Computed values

| Formula | Symmetry | System | Functional | Remark | Result | measured |
|---|---|---|---|---|---|---|
| orthorhombic CuLuSrS3 | Cmcm | - | PBEsol | - | lowest optical-branch frequency at the BZ center (negative for an imaginary mode) 53.13 cm⁻¹; mean coefficient of linear thermal expansion at T = 300 K 14.53 ppm/°C; mode-averaged Grüneisen parameter at T = 300 K 1.458; isobaric heat capacity Cp at T = 300 K 141.90 J/(mol K); S_298.15 199.80 J/(mol K) | - |
| cubic AuPdYMg | F-43m | - | PBEsol | - | lowest optical-branch frequency at the BZ center (negative for an imaginary mode) 67.05 cm⁻¹; mean coefficient of linear thermal expansion at T = 300 K 16.00 ppm/°C; mode-averaged Grüneisen parameter at T = 300 K 2.215; isobaric heat capacity Cp at T = 300 K 100.76 J/(mol K); S_298.15 174.16 J/(mol K) | - |
| hexagonal MnScSi | P-62m | - | r2SCAN | - | energy above hull (E_hull) 8 meV per atom; cohesion energy 4.65 eV per atom; density of states at the Fermi level 0.56 per eV per atom; bare electronic specific heat coefficient γ 3.96 mJ/(mol K²); crystallographic density Dx 4.30 g/cm³ | density 4.44 g/cm³ (Fe2P type, X-ray density, X-ray diffraction) |
| TiSe | P-6m2 | - | PBEsol+DMFT | - | Sommerfeld parameter γ 1.014 mJ/(mol K²) | - |
| Mo2Re2FeCoGa2 | P-4m2 | - | PBEsol+DMFT | - | Sommerfeld parameter γ 20.560 mJ/(mol K²) | - |
| monoclinic BiSn2Y6Se3 | C2/m | - | r2SCAN+rVV10 | - | energy above hull (E_hull) 32 meV per atom; cohesion energy 5.15 eV per atom; density of states at the Fermi level 0.22 per eV per atom; bare electronic specific heat coefficient γ 6.2 mJ/(mol K²); crystallographic density Dx 6.20 g/cm³; spin-orbit-corrected formation energy per atom -1.513 eV per atom | - |
| Sc2Pd | Fd-3m | - | r2SCAN | - | energy above hull (E_hull) 0.0 meV per atom; cohesion energy 4.71 eV per atom; density of states at the Fermi level 0.73 per eV per atom; bare electronic specific heat coefficient γ 5.19 mJ/(mol K²); crystallographic density Dx 5.41 g/cm³ | - |
| MnZn2 | P6/mmm | - | r2SCAN | - | energy above hull (E_hull) 0.0 meV per atom; cohesion energy 2.17 eV per atom; density of states at the Fermi level 0.30 per eV per atom; bare electronic specific heat coefficient γ 2.13 mJ/(mol K²); crystallographic density Dx 7.17 g/cm³ | - |
| monoclinic Al4Ag2La3 | C2/m | - | r2SCAN | - | energy above hull (E_hull) 29 meV per atom; cohesion energy 3.99 eV per atom; density of states at the Fermi level 0.60 per eV per atom; bare electronic specific heat coefficient γ 12.69 mJ/(mol K²); crystallographic density Dx 5.59 g/cm³ | - |
| FeSi | Pm-3m | +2% biaxial strain in the (001) plane | PBEsol+DMFT | - | Sommerfeld parameter γ 1.604 mJ/(mol K²) | FeSi (cubic, P213): Sommerfeld coefficient 5.1 mJ/(mol K²) (linear term below 0.1 K, from defect-induced carriers) |
| tetragonal Ga2NbTi3 | P4/mmm | - | r2SCAN | - | energy above hull (E_hull) 111 meV per atom; cohesion energy 4.72 eV per atom; density of states at the Fermi level 0.74 per eV per atom; bare electronic specific heat coefficient γ 10.50 mJ/(mol K²); crystallographic density Dx 6.37 g/cm³ | - |
| orthorhombic NiLa | Cmcm | +1% biaxial strain in the (001) plane | PBEsol+DMFT | - | Sommerfeld parameter γ 4.296 mJ/(mol K²) | unstrained NiLa (Cmcm): Sommerfeld coefficient 5 mJ/(mol K²) |
| Na4PdTi3S8 | Pm | - | r2SCAN | - | energy above hull (E_hull) 58 meV per atom; cohesion energy 4.25 eV per atom; density of states at the Fermi level 0.19 per eV per atom; bare electronic specific heat coefficient γ 7.2 mJ/(mol K²); crystallographic density Dx 3.36 g/cm³ | - |
| monoclinic Pd4Ni3Fe2 | C2/m | - | r2SCAN | - | energy above hull (E_hull) 95 meV per atom; cohesion energy 4.46 eV per atom; density of states at the Fermi level 0.88 per eV per atom; bare electronic specific heat coefficient γ 18.63 mJ/(mol K²); crystallographic density Dx 10.12 g/cm³ | - |
| orthorhombic W2VZrN2 | Amm2 | - | PBEsol+DMFT | - | Sommerfeld parameter γ 9.342 mJ/(mol K²) | - |
| CrGeWO6 | P42nm | - | r2SCAN+U | - | vib. entropy (50 K) 4.5 J/(mol K); vib. entropy (100 K) 23.4 J/(mol K); vib. entropy (200 K) 79.2 J/(mol K); vib. entropy (298 K) 134.1 J/(mol K); vib. entropy (600 K) 261.9 J/(mol K); vib. entropy (1000 K) 369.9 J/(mol K) | - |
| orthorhombic Ru2SrSi | Cmcm | - | PET-MAD, harmonic, on a structure that the potential relaxed and DFT didn't | - | upper-to-lower edge frequency ratio of the lowest phonon band gap (machine-learning potential, 1 if no gap) 1.18; ZPE (MLIP) 34.1 meV per atom; harmonic lattice entropy at 298 K from ML force field phonons 125.6 J/(mol K) | - |
| orthorhombic In2ZnAg2S5 | C222_1 | - | r2SCAN+rVV10, harmonic | - | upper-to-lower edge frequency ratio of the lowest phonon band gap (r2SCAN, 1 if no gap) 1.32; zero-point energy EZP from r2SCAN phonons 33.8 meV per atom; vibrational entropy S_vib at 298 K (r2SCAN) 361 J/(mol K) | - |
| cubic CoN | F-43m | at 12 GPa | PBEsol+DMFT | - | Sommerfeld parameter γ 4.682 mJ/(mol K²) | - |
| monoclinic Ir2Fe | C2/m | - | PBEsol+DMFT | not the ground state | Sommerfeld parameter γ 17.736 mJ/(mol K²) | - |
| θ-Al2O3 | - | - | r2SCAN, quasi-harmonic to first order, at constant pressure, with the electrons' part, if any | - | r2SCAN isobaric heat capacity at 300 K 80.0 J/(mol K) | Al2O3 (phase not stated): heat capacity 79.04 J/(mol K) (298 K) |
| MoPt2-type Pt2V | - | - | PBEsol+DMFT | - | Sommerfeld parameter γ 6.186 mJ/(mol K²) | - |
| Zn5Ga | Amm2 | - | r2SCAN | - | energy above hull (E_hull) 51 meV per atom; cohesion energy 1.65 eV per atom; density of states at the Fermi level 0.24 per eV per atom; bare electronic specific heat coefficient γ 3.36 mJ/(mol K²); crystallographic density Dx 7.22 g/cm³ | - |
| Sr3Au8 | Immm | - | r2SCAN, harmonic, at constant volume | - | harmonic heat capacity CV at 298 K (r2SCAN) 271 J/(mol K) | - |
| orthorhombic GaZnAg2Sr | Imm2 | - | r2SCAN | - | energy above hull (E_hull) 69 meV per atom; cohesion energy 2.62 eV per atom; density of states at the Fermi level 0.40 per eV per atom; bare electronic specific heat coefficient γ 4.65 mJ/(mol K²); crystallographic density Dx 6.67 g/cm³ | - |
| monoclinic Pb2NaIO6 | P2_1/c | - | r2SCAN | - | vib. entropy (50 K) 42 J/(mol K); vib. entropy (100 K) 100 J/(mol K); vib. entropy (200 K) 195 J/(mol K); vib. entropy (298 K) 269 J/(mol K); vib. entropy (600 K) 423 J/(mol K); vib. entropy (1000 K) 546 J/(mol K) | - |
| rhombohedral NiPt3Te8 | R-3m | on the lattice of Pt3NiSe8 | PBEsol+DMFT | - | Sommerfeld parameter γ 15.18 mJ/(mol K²) | - |
| monoclinic Co6PtIrSi4 | Pm | - | PBEsol+DMFT | - | Sommerfeld parameter γ 49.91 mJ/(mol K²) | - |
| Be2Si2P3As | C2 | - | PET-OMAD-S (machine-learned potential) | - | lowest optical-branch frequency at the BZ center (negative for an imaginary mode) 147.4 cm⁻¹; mean coefficient of linear thermal expansion at T = 300 K 3.946 ppm/°C; mode-averaged Grüneisen parameter at T = 300 K 0.563; isobaric heat capacity Cp at T = 300 K 154.32 J/(mol K); S_298.15 149.44 J/(mol K) | - |
| Ni3PdSi4 | P21/m | - | r2SCAN | - | constant-volume heat capacity at 50 K 26.4 J/(mol K); constant-volume heat capacity at 100 K 85.6 J/(mol K); constant-volume heat capacity at 200 K 152.0 J/(mol K); constant-volume heat capacity at 298 K 175.2 J/(mol K); constant-volume heat capacity at 600 K 192.8 J/(mol K); constant-volume heat capacity at 1000 K 196.8 J/(mol K) | - |
| monoclinic Ta2CaO6 | C2/m | - | r2SCAN | - | constant-volume heat capacity at 50 K 27.0 J/(mol K); constant-volume heat capacity at 100 K 75.6 J/(mol K); constant-volume heat capacity at 200 K 136.8 J/(mol K); constant-volume heat capacity at 298 K 169.2 J/(mol K); constant-volume heat capacity at 600 K 206.1 J/(mol K); constant-volume heat capacity at 1000 K 216.9 J/(mol K) | - |
| orthorhombic PtPd2Ge2 | Cmc2_1 | (100) facet, 3.8 Å film | PBEsol+DMFT | - | Sommerfeld parameter γ 5.220 mJ/(mol K²) | - |